[PET-OMat-S (machine-learned potential)] V2Se3 [R-3c] (remark: not the ground state): unit-cell volume (hexagonal axes, 30 atoms) = 582.4 Å³, volume per atom = 19.41 Å³